Computed values

Compound	Space group	Theory	Result
Y3Rh8Cu	R3m, #160	DFT-r2SCAN	mean Bader basin volume (Y) 14.3 Å³; mean Bader basin volume (Rh) 18.3 Å³; mean Bader basin volume (Cu) 14.8 Å³
SrSc2Se4	Cmcm	r2SCAN+rVV10	mean Bader basin volume (Sr) 18.7 Å³; mean Bader basin volume (Sc) 10.8 Å³; mean Bader basin volume (Se) 32.8 Å³
BaLa2MnS5	I4/mcm	DFT-r2SCAN	mean Bader basin volume (Ba) 26.9 Å³; mean Bader basin volume (La) 20.4 Å³; mean Bader basin volume (Mn) 12.9 Å³; mean Bader basin volume (S) 28.3 Å³
BiSbCl6	P1, #1	r2SCAN+rVV10	mean Bader basin volume (Bi) 21.9 Å³; mean Bader basin volume (Sb) 21.5 Å³; mean Bader basin volume (Cl) 31.2 Å³
Ta4V9	R-3m, #166	DFT-r2SCAN	mean Bader basin volume (Ta) 18.6 Å³; mean Bader basin volume (V) 13.3 Å³
Y2MgRh4As3	P-4m2, #115	DFT-r2SCAN	mean Bader basin volume (Y) 15.2 Å³; mean Bader basin volume (Mg) 5.6 Å³; mean Bader basin volume (Rh) 20.6 Å³; mean Bader basin volume (As) 19.3 Å³
C12H6N2O4Pb	Pmn2_1, #31	r2SCAN+rVV10	mean Bader basin volume (Pb) 22.8 Å³; mean Bader basin volume (C) 8.8 Å³; mean Bader basin volume (O) 16.6 Å³; mean Bader basin volume (N) 13.9 Å³; mean Bader basin volume (H) 5.4 Å³
TiNbO4	P21/c	r2SCAN+U	mean Bader basin volume (Ti) 8.2 Å³; mean Bader basin volume (Nb) 8.9 Å³; mean Bader basin volume (O) 12.8 Å³
La4IrAg2	C2/m	DFT-r2SCAN	mean Bader basin volume (La) 30.2 Å³; mean Bader basin volume (Ir) 34.9 Å³; mean Bader basin volume (Ag) 30.4 Å³
SrCaPdAl	R3m	r2SCAN+rVV10	mean Bader basin volume (Sr) 30.8 Å³; mean Bader basin volume (Ca) 31.0 Å³; mean Bader basin volume (Pd) 41.8 Å³; mean Bader basin volume (Al) 22.8 Å³
K2CuSb	Cmcm, #63	r2SCAN+rVV10	mean Bader basin volume (K) 24.0 Å³; mean Bader basin volume (Cu) 28.0 Å³; mean Bader basin volume (Sb) 50.5 Å³
Ba5Ni2	C2/c, #15	DFT-r2SCAN	mean Bader basin volume (Ba) 41.3 Å³; mean Bader basin volume (Ni) 40.5 Å³
LaAgO2	P6_3/mmc, #194	DFT-r2SCAN	mean Bader basin volume (Ag) 27.8 Å³; mean Bader basin volume (La) 19.5 Å³; mean Bader basin volume (O) 15.2 Å³
Fe2Al3Si3	P2_1/c, #14	DFT-r2SCAN	mean Bader basin volume (Fe) 17.4 Å³; mean Bader basin volume (Al) 6.2 Å³; mean Bader basin volume (Si) 16.8 Å³
CaAl2O4	P2_1/m, #11	DFT-r2SCAN	mean Bader basin volume (Ca) 11.8 Å³; mean Bader basin volume (Al) 3.1 Å³; mean Bader basin volume (O) 13.6 Å³
CrSnSe2	P1	DFT-r2SCAN	mean Bader basin volume (Cr) 11.9 Å³; mean Bader basin volume (Sn) 28.7 Å³; mean Bader basin volume (Se) 29.8 Å³